Simulation summary

Formula  Symmetry  System  Functional  Remark  Result
orthorhombic Ni2CoAl3  Cmmm  -  WC  -  density of states N(E) averaged over approximately E_F ± 0.2 eV 0.576 states/eV per atom
monoclinic C10H8CdCl2N2  C2/c  -  r²SCAN+rVV10  -  mean Bader charge on nitrogen atoms -1.33 e; mean Bader charge on hydrogen atoms 0.10 e; mean Bader charge on cadmium atoms 1.24 e; mean Bader charge on carbon atoms 0.20 e; mean Bader charge on chlorine atoms -0.69 e
bilayer with ZrS2 on top of SnSe2  -  -  r²SCAN+rVV10 with HSE06 band edges  -  electron barrier from SnSe2 into ZrS2 0.0727 eV
Ga2NP  Cm  -  optB88-vdW  doubtful: it includes the strain energy of another functional's geometry  heat of formation -0.34 eV/atom
cubic Ta6VPt(100) slab  Pm-3  Ta2Pt termination above Ta  r²SCAN  -  workfunction 4.62 eV
monoclinic Bi2FeSnO6  P2_1/c  -  r²SCAN+U  -  V_zz(Bi) 9.98 ×10²¹ V/m²; Bi-site field-gradient asymmetry parameter 0.69; modulus of the bismuth nuclear quadrupole coupling e²Qq/h 102 MHz; highest NQR transition frequency for Bi 16.3 MHz; V_zz(Fe) 15.4 ×10²¹ V/m²; Fe-site field-gradient asymmetry parameter 0.54
monoclinic Cu2MnSiSSe3  Cm  -  HSE06  -  largest single-site spin moment (m_max) 4.472 Bohr magnetons; median optical transition energy E_med 6.269 eV
orthorhombic La2HfVN5  Cmc2_1  -  HSE06  -  calculated E_g 1.78 eV
rhombohedral MoMnFe  R-3m  -  r²SCAN  -  heat of formation 0.15 eV/atom
monoclinic Y4H11F  Cm  on the lattice of La4H11F  HSE06  doubtful: a control may not isolate what it is meant to, or may not be quite as described  calculated lowest direct bandgap 2.220 eV
rhombohedral Mn3Zr3S8  R-3m  -  r²SCAN  -  net magnetic moment μ 0.27 μB per atom
monoclinic Mn2GeCl6  C2/m  spins up-up-down-down  rVV10  -  net magnetic moment μ 0.00 μB per atom
tetragonal CaHfAu4  P4/mmm  -  r²SCAN  -  single-crystal elastic constant C11 142 GPa; single-crystal elastic constant C12 109 GPa; single-crystal elastic constant C13 82.3 GPa; single-crystal elastic constant C33 189 GPa; single-crystal elastic constant C44 42.9 GPa; single-crystal elastic constant C66 77.3 GPa
tetragonal TlFeTe2  I-4m2  -  r²SCAN+rVV10  -  ρ_calc 7.05 g/cm³; energy relative to competing phases 57 meV per atom; cohesive energy per atom 3.21 eV/atom
InGaP (43.75% In)/In0.125Al0.75Ga0.125As interface on a (001) In0.125Al0.875As substrate  -  -  HSE06 + spin-orbit coupling  -  electron barrier from In0.4375Ga0.5625P into In0.125Al0.75Ga0.125As 0.139 eV; hole barrier from In0.4375Ga0.5625P into In0.125Al0.75Ga0.125As -0.00388 eV; calculated band gap E_g of In0.4375Ga0.5625P 1.79 eV; calculated band gap E_g of In0.125Al0.75Ga0.125As 1.93 eV
Si5C  P-6m2  -3% uniaxial strain along [1-100], other dimensions held  GGA-PBEsol  -  lowest ω_opt(Γ) (< 0 if imaginary) 59.33 cm⁻¹
tetragonal Mg3Ga2Sn  P4/mmm  -  r²SCAN  -  per-atom electron population of the occupied Sn(5p) states 3.2; E_F-referenced center of mass of the occupied Sn 5p partial DOS -3.29 eV
Cd5HgTe6  P1  neutral Te vacancy (site 1 of 6), 24-atom cell, from the pure elements  PBEsol+D3  doubtful: it includes the strain energy of another functional's geometry  formation energy 2.81 eV
TlCoCl3  P63/mmc  -2.4% biaxial strain in the (10-10) plane, other dimensions held  r²SCAN  doubtful: the cells may be in different spin or electronic states, so their differences needn't come from the stated change  lowest ω_opt(Γ) (< 0 if imaginary) -175.3 cm⁻¹
monoclinic AuGeP(001) slab  C2  Ge termination above Au, from the bulk band edges  HSE06  -  E_vac − E_VBM 4.73 eV
alpha-cadmium(II) chromate  -  -  r²SCAN  -  m_e* 2.60 m_e
rhombohedral Ce4NbO10  R-3m  -  r²SCAN+U  -  Re ε_r at 633 nm wavelength 7.3; imaginary part of the dielectric function at 633 nm 0.13
monoclinic TaAs2 (10-1)/cubic SrSe (100)  -  -  r²SCAN+rVV10  this method failed a lab check: work of separation  separation work 0.48 J/m²
orthorhombic KP4N7  Pnma  at 300 K  r²SCAN  -  Λ_median of heat-carrying phonons 46 nm; median phonon group velocity (heat-carrying modes) 4.0 km s⁻¹; median lifetime of heat-carrying phonons 12 ps